{"compound": "lead(II) pyrophosphate", "space_group": "P-1", "system": "temperature: 300", "method": "Boltzmann equation in PET-MAD, on a structure that the potential relaxed and DFT didn't", "share of the lattice thermal conductivity that is tunnelling between modes at 300 K by the Boltzmann equation in a learned potential [%]": 49.12, "share of the heat-carrying phonons' scattering that is by four-phonon collisions at 300 K by the Boltzmann equation in a learned potential [%]": 13.9, "free path beyond which half of the heat is carried at 300 K by the Boltzmann equation in a learned potential [nm]": 7.0, "lattice thermal conductivity along a at 300 K by the Boltzmann equation in a learned potential [W/(m K)]": 0.80, "lattice thermal conductivity along b at 300 K by the Boltzmann equation in a learned potential [W/(m K)]": 0.82, "lattice thermal conductivity along c at 300 K by the Boltzmann equation in a learned potential [W/(m K)]": 0.78}
{"compound": "PbPt2O6", "space_group": "P-31m", "system": "temperature: 300, grain: 50", "method": "Boltzmann equation in PET-MAD, on a structure that the potential relaxed and DFT didn't", "share of the lattice thermal conductivity that is tunnelling between modes at 300 K by the Boltzmann equation in a learned potential [%]": 2.13, "share of the heat-carrying phonons' scattering that is by four-phonon collisions at 300 K by the Boltzmann equation in a learned potential [%]": 4.4, "free path beyond which half of the heat is carried at 300 K by the Boltzmann equation in a learned potential [nm]": 43.2, "lattice thermal conductivity along a at 300 K by the Boltzmann equation in a learned potential [W/(m K)]": 10.95, "lattice thermal conductivity along b at 300 K by the Boltzmann equation in a learned potential [W/(m K)]": 10.95, "lattice thermal conductivity along c at 300 K by the Boltzmann equation in a learned potential [W/(m K)]": 6.80}
{"compound": "BeB2C2", "space_group": "Pmmn", "system": "temperature: 300", "method": "Boltzmann equation in PET-MAD, on a structure that the potential relaxed and DFT didn't", "share of the lattice thermal conductivity that is tunnelling between modes at 300 K by the Boltzmann equation in a learned potential [%]": 0.51, "share of the heat-carrying phonons' scattering that is by four-phonon collisions at 300 K by the Boltzmann equation in a learned potential [%]": 2.8, "free path beyond which half of the heat is carried at 300 K by the Boltzmann equation in a learned potential [nm]": 169.7, "lattice thermal conductivity along a at 300 K by the Boltzmann equation in a learned potential [W/(m K)]": 48.45, "lattice thermal conductivity along b at 300 K by the Boltzmann equation in a learned potential [W/(m K)]": 172.48, "lattice thermal conductivity along c at 300 K by the Boltzmann equation in a learned potential [W/(m K)]": 196.77}
{"compound": "SrZrN₂", "space_group": "R-3m", "system": "temperature: 300", "method": "Boltzmann equation in PET-MAD, on a structure that the potential relaxed and DFT didn't", "share of the lattice thermal conductivity that is tunnelling between modes at 300 K by the Boltzmann equation in a learned potential [%]": 4.92, "share of the heat-carrying phonons' scattering that is by four-phonon collisions at 300 K by the Boltzmann equation in a learned potential [%]": 17.2, "free path beyond which half of the heat is carried at 300 K by the Boltzmann equation in a learned potential [nm]": 11.2, "lattice thermal conductivity along a at 300 K by the Boltzmann equation in a learned potential [W/(m K)]": 6.81, "lattice thermal conductivity along b at 300 K by the Boltzmann equation in a learned potential [W/(m K)]": 6.81, "lattice thermal conductivity along c at 300 K by the Boltzmann equation in a learned potential [W/(m K)]": 6.07}